First-principles data

Task: estimate the r2SCAN result for Ag3Sn4 [C2/m].
Answer: states at the Fermi level 0.41 per eV per atom

Q: What does r2SCAN+U give for Sr2Ti2O5 [C2/m]?
A: The states at the Fermi level is 0.11 per eV per atom.

Q: What does r2SCAN give for La2Pd4AuAs3 [P-4m2]?
A: The states at the Fermi level is 0.46 per eV per atom.

Task: estimate the r2SCAN result for Sr2Ni3CuGe4 [P-4m2].
Answer: states at the Fermi level 0.50 per eV per atom